| Compound | Symmetry | System | Theory | Result |
|---|---|---|---|---|
| YMg₆Ag₂ | #123 | - | r2SCAN | C_abs/V of a small sphere in water (400–700 nm) 10 μm²/μm³; C_abs/V of a small sphere in water (700–1350 nm) 3.1 μm²/μm³ |
| ZrGeTe | #129 | - | r2SCAN | imaginary part of the interband dielectric function at 3 eV 13; imaginary part of the interband dielectric function at 5 eV 12 |
| ScInGe | #63 | - | r2SCAN | reflectance at 450 nm 58 %; reflectance at 550 nm 56 %; reflectance at 633 nm 56 %; reflectance at 650 nm 56 % |
| V₂O₅ | #12 | at 600 K | r2SCAN+rVV10 | κph ∥ a 3.4 W/(m·K); κph ∥ b 5.5 W/(m·K); lattice thermal conductivity along the c axis 2.2 W/(m·K) |
| BaAg₅In₇ | #44 | - | r2SCAN | per-atom electron population of the occupied In(5p) states 2.2; occupied In 5p band centre relative to EF -3.25 eV |
| Mn2NiRh5 | Pbam | - | r2SCAN | Fermi-level density of states 0.93 per eV per atom |
| sulvanite-type Cu₃NbS₄ | - | electrons | HSE06+SOC | peak thermoelectric power factor per relaxation time at 300 K 14 ×10¹⁰ W/(m K² s); peak thermoelectric power factor per relaxation time at 600 K 34 ×10¹⁰ W/(m K² s); peak thermoelectric power factor per relaxation time at 900 K 45 ×10¹⁰ W/(m K² s) |
| Y2Ge5 | Pmmn | - | r2SCAN | mean atomic volume 21 Å³/atom |